Simulation summary

barium silver germanide Ba2Ag5Ge3 in P-4m2
functional: r²SCAN
barium 5p occupation number per atom: 6.0
centre of gravity of the occupied Ba 5p states with respect to the Fermi energy: -13.87 eV
silver 4d occupation number per atom: 9.9
centre of gravity of the occupied Ag 4d states with respect to the Fermi energy: -4.85 eV
germanium 4s occupation number per atom: 1.6
centre of gravity of the occupied Ge 4s states with respect to the Fermi energy: -8.25 eV

Ce-Pb-Sn compound Ce3Pb5Sn2 in Cmmm
functional: r²SCAN
lead 6p occupation number per atom: 2.3
centre of gravity of the occupied Pb 6p states with respect to the Fermi energy: -2.24 eV
tin 5s occupation number per atom: 1.4
centre of gravity of the occupied Sn 5s states with respect to the Fermi energy: -7.06 eV
tin 5p occupation number per atom: 2.6
centre of gravity of the occupied Sn 5p states with respect to the Fermi energy: -2.07 eV